DFT results

| compound | symmetry | theory | electron mass (along b) [m_e] | electron mass (along c) [m_e] |
|---|---|---|---|---|
| monoclinic C4H7NO6 | P2_1/c, no. 14 | r2SCAN+rVV10 | 3.0 | 7.2 |